Calculated properties

At the GAM level, CaAg2In (space group P4/mmm) shows a density of states within about 0.2 eV of the Fermi level of 0.529 states/eV per atom, a shear modulus (Hill average) of 18.82 GPa, a Young's modulus (Hill average) of 48.32 GPa, an elastic constant C11 of 55.78 GPa, an elastic constant C12 of 25.31 GPa and an elastic constant C13 of 32.68 GPa.
According to revTPSS, MoCuO4 (space group Cmmm) has a density of states within about 0.2 eV of the Fermi level of 0.149 states/eV per atom, a spin polarisation near the Fermi level of 30.38 % and a largest spin moment on one atom of 0.540 μB.
According to HISS, CrCo2B4 (space group Immm) has a density of states within about 0.2 eV of the Fermi level of 0.119 states/eV per atom.
At the BEEF-vdW level, In3Sn (space group I4/mmm) (remark: doubtful) shows a density of states within about 0.2 eV of the Fermi level of 0.473 states/eV per atom.
According to WC, Ta$_{2}$CrRu (space group P4/mmm, #123) has a density of states within about 0.2 eV of the Fermi level of 0.386 states/eV per atom and a mean Fermi velocity of 3.686 10⁵ m/s.
At the GGA-PBEsol level, PtCuS$_{2}$ (space group Pmna, #53) shows a density of states within about 0.2 eV of the Fermi level of 0.298 states/eV per atom, a shear modulus (Hill average) of 21.31 GPa, a Young's modulus (Hill average) of 60.01 GPa, a Poisson's ratio (Hill average) of 0.408, a longitudinal speed of sound in a polycrystal of 4.281 km/s and a transverse speed of sound in a polycrystal of 1.687 km/s.
At the LAK level, MgLa$_{2}$MoO$_{6}$ (space group R-3, #148) shows a density of states within about 0.2 eV of the Fermi level of 0.456 states/eV per atom, a spin polarisation near the Fermi level of 100 % and a largest spin moment on one atom of 1.645 μB.
At the AM05 level, InAuSn (space group I4/mmm, #139) shows a density of states within about 0.2 eV of the Fermi level of 0.438 states/eV per atom.